First-principles data

* delta-hafnium nitride: LDA conventional cell volume 87.95 Å³, number of formula units Z 4
* Co1 Mo1 Pt2 (space group Cmcm): PBEsol unit-cell volume 220.6 Å³, number of formula units Z 4
* Cd2 Hg3 S3 Te3 Zn1 (space group Cm): PET-OMat-S (machine-learned potential) cell volume 729.1 Å³, number of atoms in the cell 24
* As2 In3 N1 (space group P3m1): PBEsol unit cell volume 141.5 Å³, number of atoms in the cell 6, volume per atom 23.58 Å³
* Cd8 Cr1 Ge7 P16 (space group I-4): r2SCANh unit cell volume (64 atoms) 1425 Å³
* Mo2 V3 W6 (space group C2/m): HSE06 unit-cell volume 329.5 Å³, number of atoms in the cell 22
* Hg6SeTe5 (space group P3m1): Stillinger-Weber (force field) unit cell volume (Z = 1) 392.7 Å³
* InB3NP3 (space group Pm): r2SCAN cell volume V 107.5 Å³, number of atoms in the cell 8
* VAlO3 (space group R-3): SevenNet-0 (machine-learned potential) volume of the unit cell (hexagonal axes) 291.4 Å³, number of atoms in the cell 30
* Au1 Ge1 Rh2 (space group Fm-3m): PBEsol unit cell volume (Z = 4) 236.8 Å³
* FePt2Ni (space group P4/mmm): EAM (force field) unit cell volume 50.90 Å³, number of formula units Z 1
* V2ZrN (space group Cmmm): r2SCAN cell volume (8 atoms) 106.8 Å³, volume per atom 13.36 Å³
* Br2 H1 K3 (space group P-3m1): r2SCAN+rVV10 unit cell volume 185.9 Å³, number of formula units Z 1
* Al3Ga3N5As (space group P3m1): SevenNet-0 (machine-learned potential) unit cell volume 157.6 Å³, number of formula units Z 1, volume per atom 13.13 Å³
* TlHg3Cl7 (space group C2/m): r2SCAN+rVV10 unit cell volume 584.8 Å³, number of formula units Z 2
* B1 Ga4 In3 P8 (space group P3m1): r2SCAN unit cell volume (Z = 1) 339.1 Å³